Simulation summary

crystal, space group, functional, unit cell volume (8 atoms) [Å³]
ScPd2Sn, P63/mmc, DFT-r2SCAN, 148.3